Computed values

Hf$_{2}$Ga$_{3}$–BeTe(001) interface | r²SCAN | energy per unit interface area 1.04 J m⁻²